First-principles data

| formula | symmetry | system | functional | result |
|---|---|---|---|---|
| Mn1 Sb1 Sn1 | Fmmm | (001) facet, a half-occupied layer of Sn termination above Sb | r2SCAN | workfunction 4.34 eV |
| TaMoAs2 | P-6m2 | - | r2SCAN | E_f -0.41 eV/atom |
| Mg2 Sc3 Y1 | P4/mmm | - | r2SCAN | main component Vzz of the EFG tensor at Y -2.11 ×10²¹ V/m²; asymmetry parameter of the electric field gradient at Y 0.73; main component Vzz of the EFG tensor at Mg -0.07 ×10²¹ V/m²; asymmetry parameter of the electric field gradient at Mg 0.38; size of the Mg NMR quadrupolar coupling CQ 0.349 MHz; highest ν_NQR(Mg) 0.102 MHz |
| Cr1 Li2 O7 P2 | P2_1 | - | r²SCAN+U | volume 12.3 Å³/atom |